BaSrTi2O6 [Pm] by vdW-DF-C09 => unit cell volume (10 atoms) 122.8 Å³, volume per atom 12.28 Å³
PtIrNi$_2$ [P4/mmm, #123] by r2SCAN meta-GGA => unit-cell volume (Z = 1) 51.16 Å³
K3BP2 [C2/c] by r2SCAN+rVV10 => volume of the conventional unit cell (24 atoms) 679.7 Å³
AlCaAsO [P6$_3$mc, #186] by r2SCAN meta-GGA => volume of the conventional unit cell (Z = 2) 148.3 Å³
LaY4 [Cmmm] by r2SCAN meta-GGA => conventional cell volume 343.4 Å³, number of atoms in the cell 10, volume per atom 34.34 Å³
wurtzite CdS by Stillinger-Weber (force field) => unit-cell volume (4 atoms) 99.32 Å³, volume per atom 24.83 Å³
Rh$_7$Ir [Fm$\bar{3}$m, #225] by DFT-LDA => cell volume 426.5 Å³, number of formula units Z 4
Hf2Ti3N5 [R-3m] by CHGNet 0.3.0 (machine-learned potential) => unit-cell volume (hexagonal axes, 30 atoms) 313.6 Å³, volume per atom 10.45 Å³
ZrCu [Cm, #8] by MEAM (force field) => unit-cell volume 277.0 Å³, number of formula units Z 8
BiAu$_4$Ba$_4$Sb$_3$ [P$\bar{4}$3m, #215] by r2SCAN meta-GGA => unit cell volume 392.2 Å³, number of atoms in the cell 12, volume per atom 32.68 Å³
Ti33GeSi14 [F222] by r2SCAN meta-GGA => volume of the unit cell 3003 Å³, number of formula units Z 4
AlIn$_2$NAs$_2$ [P$\bar{3}$m1, #164] by r2SCAN meta-GGA => conventional cell volume 106.8 Å³, number of atoms in the cell 6